Computed values

r²SCAN-L gives Ni$_{3}$YSi$_{2}$ (P6/mmm) a volume of the unit cell of 83.01 Å³ and a number of formula units Z of 1.
PBEsol predicts that In$_{6}$P$_{3}$AsSb$_{2}$ (Pm) has a volume of the unit cell of 344.7 Å³ and a number of formula units Z of 1.
HSE06 gives Al$_{2}$In$_{3}$N$_{5}$ (I$\bar{4}$m2) a volume of the unit cell of 264.6 Å³, a number of formula units Z of 2 and a volume per atom of 13.23 Å³.
PET-OMat-S (machine-learned potential) predicts that TaBiYKO$_{6}$ (P4mm) (remark: doubtful: this method may have relaxed the cell to another structure than the given one) has a volume of the unit cell (10 atoms) of 178.7 Å³ and a volume per atom of 17.87 Å³.